r²SCAN predicts that Tl2Pb2O3 [P21/c] has a magnetic moment of 0.00 μB per formula unit.

r²SCAN gives Co5NbO8 [R-3m, No. 166] a net magnetic moment of 2.00 μB per formula unit.

r²SCAN gives Co2FeAl [Fm-3m] a magnetic moment of 5.01 μB per formula unit.

r2SCAN+rVV10 predicts that PbGd4Se3 [R-3m, No. 166] has a net magnetic moment per formula unit of 0.00 μB.